AlCrMgO₄ (Imma) by HSE06 → magnetization M 0.43 μB per atom
Cl₃I₄Nb₃S (P3m1) by r²SCAN+rVV10 → occupation n_3p per Cl atom 5.2, occupied Cl 3p band centre relative to the VBM -4.65 eV
a-Ge–Sb–Te (13 at.% Ge, 9 at.% Sb and 78 at.% Te) by r²SCAN+rVV10 (remark: a learned potential made the glass) → mass density (ρ) 5.610 g/cm3, E 19.6 GPa, mean coordination 2.53, bond length averaged over all bonds 2.789 angstrom, energy of formation from the elements 0.0710 eV per atom
C₃₄H₃₀O₈ (P1̄) by r²SCAN+rVV10 → electron band mass 0.93 m_0
InIr₄TiZn₂ (P4/mmm) by r2SCAN → dNN(Ir–Zn) 2.64 angstrom, dNN(Ti–Ir) 2.64 angstrom, dNN(Ir–In) 2.70 angstrom
Nb₂S (P4/nmm) by HSEsol → electronic density of states near the Fermi level (within about 0.2 eV) 0.460 states/eV per atom
stannite Ag₂CdS₄Sn, Cd(Ag) by HSE06 (remark: further charges may be stable) → charge-state transition level (+/0) referenced to the VBM 1.29 eV, charge-state transition level (+/0) under the CBM 0.02 eV
NaCu(SO4)F (C2/c) by r²SCAN shifted to the HSE06 gap → long-wavelength limit of the optical refractive index n∞ 1.62, ε∞ 2.61, n(589 nm) 1.64, long-wavelength refractive-index anisotropy 0.102, 589 nm birefringence 0.119, Abbe value 42
C15 Fe₂Lu (Fd3̄m) by PET-OMat (a learned potential that was trained on PBE), at its own relaxed structure and not DFT's → E_form -0.17 eV per atom
scacchite (Cl₂Mn), at 300 K by r²SCAN+U+rVV10 → median mean free path of heat-carrying phonons 15 nm, median phonon group velocity (heat-carrying modes) 2.5 km/s, median lifetime of the phonons responsible for heat conduction 5.3 ps
AlLa₃MgO₈Sr (Amm2) by r2SCAN → occupation n_5d per La atom 1.2, occupied La 5d band centre relative to the VBM -2.16 eV, occupation n_4f per La atom 0.2, occupied La 4f band centre relative to the VBM -1.37 eV, occupation n_3p per Al atom 0.6, occupied Al 3p band centre relative to the VBM -3.20 eV
FeO₆Pt₂ (P3̄1m) by r2SCAN → E_form -0.79 eV per atom